Calculated properties

KPd5As3 (space group Cmcm); RPBE (remark: +0.62 eV on another face); RPBE adsorption energy of O: 0.89 eV
I4/m CsAgO(101) grown on Pnma SrCaGe(101); r²SCAN+rVV10 with HSE06 band edges; valence band offset E$_v$(film) − E$_v$(substrate): -2.55 eV; conduction band offset E$_c$(film) − E$_c$(substrate): -0.672 eV